Simulation summary

Formula & Symmetry & Functional & Result \\
\hline
C7H5CuN5O3 & No. 2 & r²SCAN+rVV10 & C11 42.6 GPa; C12 20.7 GPa; C13 16.7 GPa; C22 44.8 GPa; C23 16.7 GPa; C33 26.2 GPa \\
Ta4ZnC2As & No. 187 & r²SCAN & volume-normalised absorption cross-section of a small spherical particle in water over 400–700 nm 13 μm²/μm³; volume-normalised absorption cross-section of a small spherical particle in water over 700–1350 nm 4.8 μm²/μm³ \\